Within r²SCAN, Ca2Al4TeSe7 (space group Pm) is found to have a cell volume V of 369.0 Å³, a number of formula units Z of 1 and a volume per atom of 26.36 Å³.
Within GGA-PBEsol, RhZnCl6 (space group R-3) is found to have a cell volume (hexagonal axes) of 481.7 Å³ and a number of formula units Z of 3.